r2SCAN+rVV10 gives Cs4PuCl7 [C2/m] an energy above hull (E$_{hull}$) of 94 meV/atom, an E$_{coh}$ of 3.68 eV atom⁻¹, a ρ$_{calc}$ of 3.61 g/cm^3 and a formation energy E$_{f}$ calculated with spin–orbit coupling (SOC) of -2.330 eV atom⁻¹.
r2SCAN+U predicts that RaMn(PO$_{4}$)$_{2}$ [No. 12] has an energy above hull (E$_{hull}$) of 0.0 meV/atom, a ρ$_{calc}$ of 4.83 g/cm^3 and a formation energy E$_{f}$ calculated with spin–orbit coupling (SOC) of -2.611 eV atom⁻¹.
r2SCAN meta-GGA predicts that CrON [No. 12] has an energy above hull (E$_{hull}$) of 411 meV/atom, an E$_{coh}$ of 4.84 eV atom⁻¹ and a ρ$_{calc}$ of 5.41 g/cm^3.
Experiment gives SiC (2H, P63mc) a density of 3.2187 g/cm³ (298 K, from lattice parameters). Experiment gives SiC (phase not stated) a cohesive energy of 295 kcal/mol. r2SCAN meta-GGA predicts that 18H-SiC has an energy above hull (E$_{hull}$) of 0.0 meV/atom, an E$_{coh}$ of 6.44 eV atom⁻¹ and a ρ$_{calc}$ of 3.22 g/cm^3.
r2SCAN+rVV10 predicts that Ca$_{4}$BiI$_{5}$ [No. 12] has an energy above hull (E$_{hull}$) of 6 meV/atom, an E$_{coh}$ of 3.53 eV atom⁻¹, a ρ$_{calc}$ of 4.35 g/cm^3 and a formation energy E$_{f}$ calculated with spin–orbit coupling (SOC) of -1.645 eV atom⁻¹.
r2SCAN+rVV10 predicts that KGaZrBr6 [P-31c] has an energy above hull (E$_{hull}$) of 56 meV/atom, an E$_{coh}$ of 3.53 eV atom⁻¹ and a ρ$_{calc}$ of 3.63 g/cm^3.
r2SCAN+U gives AgMnVCl$_{6}$ [No. 163] an energy above hull (E$_{hull}$) of 7 meV/atom and a ρ$_{calc}$ of 3.43 g/cm^3.
When MgIn2Te4 (I-42m) is measured, the density is 5.39 g/cm³ (β-Cu2HgI4 type). r2SCAN+rVV10 gives MgIn2Te4 [I-42m] an energy above hull (E$_{hull}$) of 0.0 meV/atom, an E$_{coh}$ of 3.05 eV atom⁻¹, a ρ$_{calc}$ of 5.17 g/cm^3 and a formation energy E$_{f}$ calculated with spin–orbit coupling (SOC) of -0.597 eV atom⁻¹.
r2SCAN meta-GGA gives Ag$_{2}$Mg$_{2}$TeO$_{6}$ [No. 12] an energy above hull (E$_{hull}$) of 17 meV/atom, an E$_{coh}$ of 4.18 eV atom⁻¹, a ρ$_{calc}$ of 5.34 g/cm^3 and a formation energy E$_{f}$ calculated with spin–orbit coupling (SOC) of -1.581 eV atom⁻¹.
r2SCAN+rVV10 gives CsK$_{2}$Sb$_{2}$Br$_{9}$ [No. 164] an energy above hull (E$_{hull}$) of 32 meV/atom, an E$_{coh}$ of 2.80 eV atom⁻¹, a ρ$_{calc}$ of 3.91 g/cm^3 and a formation energy E$_{f}$ calculated with spin–orbit coupling (SOC) of -1.254 eV atom⁻¹.
r2SCAN+rVV10 gives C$_{10}$H$_{18}$CaCl$_{2}$N$_{2}$O$_{4}$ [No. 14] an energy above hull (E$_{hull}$) of 113 meV/atom, an E$_{coh}$ of 4.53 eV atom⁻¹ and a ρ$_{calc}$ of 1.65 g/cm^3.
r2SCAN meta-GGA gives Mg$_{14}$FeSn [No. 187] an energy above hull (E$_{hull}$) of 97 meV/atom, an E$_{coh}$ of 1.94 eV atom⁻¹, a ρ$_{calc}$ of 2.48 g/cm^3 and a formation energy E$_{f}$ calculated with spin–orbit coupling (SOC) of 0.049 eV atom⁻¹.
r2SCAN+rVV10 predicts that RbAtBr$_{2}$ [No. 166] has an energy above hull (E$_{hull}$) of 63 meV/atom, a ρ$_{calc}$ of 3.60 g/cm^3 and a formation energy E$_{f}$ calculated with spin–orbit coupling (SOC) of -1.039 eV atom⁻¹.
r2SCAN+rVV10 gives LaI$_{2}$F [No. 160] an energy above hull (E$_{hull}$) of 0.0 meV/atom, an E$_{coh}$ of 4.73 eV atom⁻¹, a ρ$_{calc}$ of 5.47 g/cm^3 and a formation energy E$_{f}$ calculated with spin–orbit coupling (SOC) of -2.716 eV atom⁻¹.
r2SCAN+rVV10 predicts that RbAuI$_{2}$Cl$_{2}$ [No. 14] has an energy above hull (E$_{hull}$) of 74 meV/atom, an E$_{coh}$ of 2.54 eV atom⁻¹, a ρ$_{calc}$ of 4.37 g/cm^3 and a formation energy E$_{f}$ calculated with spin–orbit coupling (SOC) of -0.851 eV atom⁻¹.
r2SCAN+U+rVV10 gives TlBaCrCl6 [P-31c] an energy above hull (E$_{hull}$) of 97 meV/atom, a ρ$_{calc}$ of 3.77 g/cm^3 and a formation energy E$_{f}$ calculated with spin–orbit coupling (SOC) of -1.780 eV atom⁻¹.
r2SCAN meta-GGA gives Ba$_{6}$PtTi$_{5}$O$_{18}$ [No. 156] an energy above hull (E$_{hull}$) of 0.0 meV/atom, an E$_{coh}$ of 6.22 eV atom⁻¹, a ρ$_{calc}$ of 6.41 g/cm^3 and a formation energy E$_{f}$ calculated with spin–orbit coupling (SOC) of -3.139 eV atom⁻¹.
r2SCAN+rVV10 predicts that AgSb$_{2}$F$_{12}$ [No. 2] has an energy above hull (E$_{hull}$) of 0.0 meV/atom, an E$_{coh}$ of 3.56 eV atom⁻¹, a ρ$_{calc}$ of 4.69 g/cm^3 and a formation energy E$_{f}$ calculated with spin–orbit coupling (SOC) of -2.257 eV atom⁻¹.
r2SCAN+rVV10 gives C18H14CuN8 [P-1] an energy above hull (E$_{hull}$) of 297 meV/atom, an E$_{coh}$ of 5.10 eV atom⁻¹ and a ρ$_{calc}$ of 1.55 g/cm^3.
r2SCAN meta-GGA predicts that K$_{2}$AgAlH$_{6}$ [No. 139] has an energy above hull (E$_{hull}$) of 63 meV/atom, an E$_{coh}$ of 2.41 eV atom⁻¹ and a ρ$_{calc}$ of 2.90 g/cm^3.
r2SCAN+rVV10 gives CeScBr$_{6}$ [No. 162] an energy above hull (E$_{hull}$) of 109 meV/atom, an E$_{coh}$ of 4.14 eV atom⁻¹ and a ρ$_{calc}$ of 3.96 g/cm^3.
r2SCAN meta-GGA predicts that BaCaZrSnO$_{6}$ [No. 216] has an energy above hull (E$_{hull}$) of 93 meV/atom, an E$_{coh}$ of 5.97 eV atom⁻¹, a ρ$_{calc}$ of 5.75 g/cm^3 and a formation energy E$_{f}$ calculated with spin–orbit coupling (SOC) of -2.959 eV atom⁻¹.
r2SCAN+U gives Mn$_{3}$Fe$_{2}$O$_{8}$ [No. 12] an energy above hull (E$_{hull}$) of 73 meV/atom and a ρ$_{calc}$ of 4.95 g/cm^3.
r2SCAN+rVV10 gives SeS$_{2}$ [No. 5] an energy above hull (E$_{hull}$) of 49 meV/atom, an E$_{coh}$ of 2.90 eV atom⁻¹ and a ρ$_{calc}$ of 3.12 g/cm^3.